DFT results

orthorhombic CaCl2 [Pnnm]
functional: PBEsol+D3(BJ)
unit cell volume: 155.9 Å³
number of atoms in the cell: 6

Ge3Pt2Zr [I4/mmm]
functional: PET-OMat-S (machine-learned potential)
unit cell volume: 441.4 Å³
number of formula units Z: 4

LiO2Rb [P21/c]
functional: r²SCAN
unit cell volume: 234.6 Å³
number of atoms in the cell: 16
volume per atom: 14.66 Å³

AlGaIn2N4 [I-4]
functional: PET-OMAD-S (machine-learned potential)
unit cell volume: 208.1 Å³
number of formula units Z: 2

Si4TiZr [Amm2]
functional: PET-OMAD-S (machine-learned potential)
unit cell volume (12 atoms): 181.3 Å³

B2NP [I-42d]
functional: GFN1-xTB (tight binding)
unit cell volume (Z = 4): 138.9 Å³

Ge2O7Pb2Rb2 [P-3m1]
functional: r²SCAN
unit cell volume (13 atoms): 241.7 Å³

BIr [P-6m2]
functional: SevenNet-0 (machine-learned potential)
unit cell volume: 21.94 Å³
number of atoms in the cell: 2

PdAgZnAl [P42/mmc]
functional: r²SCAN
unit cell volume: 118.6 Å³
number of atoms in the cell: 8
volume per atom: 14.83 Å³

O2Sr [Immm]
functional: mBEEF
unit cell volume (6 atoms): 94.42 Å³

Si3CGe2 [P3m1]
functional: GGA-PBEsol
unit cell volume (6 atoms): 104.8 Å³

YTiN2 [C2/m]
functional: r²SCAN
unit cell volume: 192.6 Å³
number of formula units Z: 4
volume per atom: 12.04 Å³

BiIn4Sn5 [P4/mmm]
functional: r²SCAN
unit cell volume (10 atoms): 273.9 Å³

Nb2Ru [P-3m1]
functional: r²SCAN
unit cell volume: 98.16 Å³
number of atoms in the cell: 6

F5K2P [I4mm]
functional: mBEEF
unit cell volume: 266.3 Å³
number of atoms in the cell: 16

AlMo2Rh [P4/mmm]
functional: vdW-DF2
unit cell volume: 63.81 Å³
number of atoms in the cell: 4